Formula & Symmetry & Functional & Rate of change of the top mode's frequency with pressure [cm-1/GPa] & −d ln ω$_{max}$/d ln V & Minimum mode Grüneisen parameter γ$_{min}$ (ω ≥ 50 cm-1) & Bulk modulus [GPa] \\
\hline
Mg$_{6}$MnO$_{8}$ & Fm-3m, no. 225 & r²SCAN+U & 2.6 & 0.63 & 0.63 & 152 \\
Ruddlesden-Popper Sr$_{3}$Fe$_{2}$O$_{6}$ & - & r²SCAN+U & 4.1 & 0.77 & 0.54 & 121 \\